Computed values

LDA predicts that Al$_3$Cu$_2$ (space group #164) has a unit-cell volume of 70.97 Å³, a number of formula units Z of 1 and a volume per atom of 14.19 Å³.
r2SCAN gives BaSr6PbBe4Ti7O26 (space group Cm) a unit cell volume (Z = 2) of 1044 Å³.
r2SCAN+rVV10 gives C12H12BrNO5 (space group P21) a conventional cell volume of 620.0 Å³ and a number of atoms in the cell of 62.
PBEsol predicts that CoIn3 (space group P42/mnm) has a unit cell volume (Z = 4) of 321.0 Å³.
PBE predicts that W$_2$Ta (space group #164) has a cell volume of 50.15 Å³, a number of atoms in the cell of 3 and a volume per atom of 16.72 Å³.
r2SCAN predicts that TaTlS$_3$ (space group #33) has a unit-cell volume of 583.4 Å³, a number of formula units Z of 4 and a volume per atom of 29.17 Å³.
optB88-vdW predicts that Mo$_4$ZrSc (space group #216) has a volume of the conventional unit cell of 435.1 Å³, a number of atoms in the cell of 24 and a volume per atom of 18.13 Å³.
r2SCAN+D3(BJ) gives orthorhombic CaGeO$_3$ perovskite a unit-cell volume of 205.2 Å³ and a number of atoms in the cell of 20.